Simulation summary

- C20H28CoNa2O26 (#2), (111) slab, top layer HO3, then CH5O, from the bulk band edges: r²SCAN+U+rVV10 surface electron affinity χ 4.10 eV
- Ba4TeSe2S (Imma), (013) surface, ending in half a plane of Ba over Se3S, from the bulk band edges: r²SCAN+rVV10 surface electron affinity χ 1.66 eV
- AgCuAl$_2$S$_4$(102) slab (I-42m), top layer S, then AgCuAl$_2$S$_2$, from the bulk band edges: r2SCAN surface electron affinity χ 3.80 eV
- CsMgH$_3$(10-11) slab (R-3m), top layer CsH, then Cs, from the bulk band edges: r2SCAN surface electron affinity χ 0.17 eV
- Rb$_2$CuAuCl$_6$(100) slab (I4/mmm), 10.5 Å thick film: LDA surface electron affinity χ 5.43 eV
- Cs$_2$Ca$_3$(SO$_4$)$_4$(100) slab (P2$_1$/c), top layer O, then SO$_2$, from the bulk band edges: HSE06 surface electron affinity χ 1.27 eV
- C$_2$H$_6$K$_3$O$_8$P(1-10) slab (P-1), top layer H (out of HO), then half a plane of H$_2$O$_2$, O (out of HO), H (out of HO), K, half a plane of H$_2$O$_2$, KH, O (out of HO) and O, from the bulk band edges: r²SCAN+rVV10 surface electron affinity χ 0.15 eV
- ZnRhF$_5$(110) slab (C2/c), top layer Zn, then F, from the bulk band edges: r2SCAN surface electron affinity χ 6.39 eV
- CaFe2O4-type BaDy$_2$S$_4$(001) slab, top layer S, then BaS, from the bulk band edges: HSE06 (remark: 4f levels left out) surface electron affinity χ 3.58 eV
- Ba$_2$CaSeO$_6$(111) slab (Fm-3m), top layer half a plane of Ca, then Ba, from the bulk band edges: HSE06 surface electron affinity χ -0.46 eV
- ilmenite-type ZnSiO$_3$(11-20) slab (R-3), 7.1 Å thick film: PBEsol surface electron affinity χ 4.15 eV
- Ag$_2$TeO$_3$(001) slab (P2$_1$/c), 7.2 Å thick film: MS1 surface electron affinity χ 3.19 eV
- beta-Zn2V2O7 (C2/m), (010) surface, ending in Zn over 2 O, from the bulk band edges: r2SCAN surface electron affinity χ 5.10 eV
- BaGdAuSe3 (Cmcm), (011) surface, ending in Au over Se, from the bulk band edges: HSE06 surface electron affinity χ 3.67 eV
- α-Mg$_2$GeO$_4$(100) slab, top layer Mg, then 2 O, from the bulk band edges: HSE06 surface electron affinity χ 1.27 eV
- SrAg$_2$SnSe$_2$S$_2$(001) slab (C2), top layer half a plane of Sr, then Se, Ag and SnS, from the bulk band edges: HSE06 surface electron affinity χ 3.01 eV
- CoAlCl$_6$, neutral Al vacancy (VAl) in a sheet, supercell of 32 atoms: HISS (remark: doubtful: the cells may be in different spin or electronic states, so their differences needn't come from the stated change) electron affinity χ 7.50 eV
- CaAg$_2$F$_6$(011) slab (P-1), top layer F, then 2 F, from the bulk band edges: r²SCAN+rVV10 surface electron affinity χ 6.87 eV
- Pt$_2$S$_3$Se (P2/m), two-dimensional structure, 2L: r2SCAN surface electron affinity χ 4.74 eV
- PbVO$_3$Cl(101) slab (Pnma), top layer Cl, then Pb, Cl, O and Pb, from the bulk band edges: HSE06 surface electron affinity χ 4.86 eV
- Hf$_3$Ti$_2$S$_{10}$, substitutional Se on the S site (SeS) (site 3 of 5) in a sheet, 1-in-20 replacement: HISS electron affinity χ 5.30 eV
- VF$_4$(31-1) slab (P2$_1$/c), top layer F (out of V$_2$F$_2$), then 2 F, F, V$_2$F (out of V$_2$F$_2$) and F, from the bulk band edges: r²SCAN+U+rVV10 surface electron affinity χ 6.87 eV
- Sr$_2$ZnF$_6$(010) slab (Cmce), top layer F, then Zn, from the bulk band edges: r2SCAN surface electron affinity χ 1.53 eV
- Tl$_2$Hg$_3$S$_4$(001) slab (C2/c), top layer Tl, then S, from the bulk band edges: r²SCAN+rVV10 surface electron affinity χ 3.48 eV
- Mg$_6$Bi$_2$PN(111) slab (Fm-3m), top layer half a plane of P, then Bi, from the bulk band edges: r2SCAN surface electron affinity χ 4.53 eV
- MgZnMnF$_6$(10-10) slab (P-31c), top layer ZnF$_2$ (out of MgZnF$_4$), then MgF$_2$ (out of MgZnF$_4$) and Mn$_2$F$_4$, from the bulk band edges: HSE06 surface electron affinity χ 1.88 eV
- BaCr(PO$_4$)$_2$(100) slab (C2/m), top layer O, then O, from the bulk band edges: r2SCAN surface electron affinity χ 6.75 eV
- HgCdSe2 (I-42d), (102) surface, ending in HgCdSe2 over HgCdSe2, from the bulk band edges: HSE06 surface electron affinity χ 5.33 eV
- CaCu$_2$O$_4$(110) slab (I4$_1$/a), top layer half a plane of Ca, then O, from the bulk band edges: HSE06 surface electron affinity χ 4.74 eV
- M'-type TmTaO$_4$(001) slab, top layer half a plane of O, then O, from the bulk band edges: r2SCAN (remark: 4f levels left out) surface electron affinity χ 3.45 eV
- In$_2$TeS$_2$(110) slab (I4$_1$md), top layer In, then half a plane of S and Te, from the bulk band edges: r²SCAN+rVV10 surface electron affinity χ 3.79 eV
- BaZn(CO$_3$)F$_2$(10-10) slab (P6$_3$/m), top layer half a plane of Ba, then O, from the bulk band edges: HSE06 surface electron affinity χ 0.09 eV